Calculated properties

| crystal | symmetry | method | Sb-site bond length averaged over the 4 nearest neighbours [Å] |
|---|---|---|---|
| ordered In0.375Ga0.5Al0.125Sb | Pm | r²SCAN | 2.731 |